DFT results

r2SCAN run on Sr3PdAu2 (Cmmm) finished: unscreened plasma frequency = 4.74 eV, rms Fermi velocity ⟨v_F²⟩^(1/2) = 6.59 ×10⁵ m/s, figure of merit ρ0λ = 15.5 ×10⁻¹⁶ Ω m², minimum plasma frequency = 4.56 eV, maximum plasma frequency = 4.95 eV, resistivity–mean free path product along the best axis = 14.4 ×10⁻¹⁶ Ω m²
r2SCAN+rVV10 run on C24H32CuN4O6 (P-1) finished: width of the fully spin-polarized energy window below the VBM = 0.38 eV, opposite-spin conduction band edge above the CBM = 1.58 eV